PBEsol run on As5Ga6Sb (space group Pm) finished: volume of the unit cell (Z = 1) = 287.2 Å³, volume per atom = 23.93 Å³
r²SCAN run on AgAuHf6 (space group P4/mmm) finished: volume of the unit cell (8 atoms) = 166.1 Å³, volume per atom = 20.76 Å³
r²SCAN run on CrB-type VB (space group Cmcm) finished: volume of the unit cell (Z = 4) = 71.76 Å³
PBE+D3(BJ) run on SnPtS2Se2 (space group P2/m) finished: volume of the unit cell = 129.3 Å³, number of formula units Z = 1
PET-MAD-S 1.6 (machine-learned potential) run on BiSeTeTl (space group R3m) finished: volume of the unit cell (hexagonal axes) = 395.5 Å³, number of formula units Z = 3
PBEsol run on LiSeTeY (space group P3m1) finished: volume of the unit cell (Z = 1) = 109.9 Å³
r2SCAN-L run on hexagonal Na3Sb (space group P63/mmc) finished: volume of the unit cell (Z = 2) = 228.4 Å³
PBEsol run on AgInS2 (space group Pmm2) finished: volume of the unit cell = 95.25 Å³, number of atoms in the cell = 4
r2SCAN+rVV10 run on As6Hg7MoP7 (space group R3) finished: volume of the unit cell (hexagonal axes, Z = 3) = 1490 Å³
HSE06+D3 run on YMgNiBi2 (space group R3m) finished: volume of the unit cell (hexagonal axes, 30 atoms) = 691.5 Å³, volume per atom = 23.05 Å³
revTPSS run on TaCuGa2 (space group P4/mmm) finished: volume of the unit cell (4 atoms) = 57.32 Å³
PBE run on Ta6NiZn (space group Pm-3) finished: volume of the unit cell (8 atoms) = 135.6 Å³
r²SCAN run on Ag5Cu4 (space group I4/mmm) finished: volume of the unit cell = 265.5 Å³, number of atoms in the cell = 18, volume per atom = 14.75 Å³
RPBE run on rock-salt CHf finished: volume of the unit cell = 102.4 Å³, number of formula units Z = 4, volume per atom = 12.80 Å³
r²SCAN run on Ir7N16Pt (space group P1) finished: volume of the unit cell = 221.5 Å³, number of formula units Z = 1
PBEsol run on Fe2O6Rb (space group Fd-3m) finished: volume of the unit cell = 886.1 Å³, number of atoms in the cell = 72
r²SCAN run on Ba6Fe8S15 (space group I4/m) finished: volume of the unit cell = 1354 Å³, number of atoms in the cell = 58
HSE06 run on La2Se3Sn (space group P-4m2) finished: volume of the unit cell = 162.1 Å³, number of atoms in the cell = 6
r2SCAN+rVV10 run on Ba2Se5SnZn (space group Cmc21) finished: volume of the unit cell (Z = 4) = 1023 Å³, volume per atom = 28.42 Å³
r2SCAN+D3(BJ) run on AgCa2Mg (space group P21/m) finished: volume of the unit cell = 226.6 Å³, number of atoms in the cell = 8
r2SCAN+rVV10 run on In4Se8Sn (space group R3m) finished: volume of the unit cell (hexagonal axes) = 1047 Å³, number of atoms in the cell = 39
HSE06 run on beta-Ga2O3 finished: volume of the unit cell = 210.6 Å³, number of atoms in the cell = 20
r2SCAN+rVV10 run on CaLaPt (space group Cmcm) finished: volume of the unit cell = 371.3 Å³, number of formula units Z = 4, volume per atom = 30.94 Å³
r²SCAN run on CoMn3Si2V2 (space group R3m) finished: volume of the unit cell (hexagonal axes, 24 atoms) = 263.0 Å³